Task: estimate the HSE06 result for MgPb5Se2Te4 in P3m1.
Answer: conventional cell volume (12 atoms) 466.7 Å³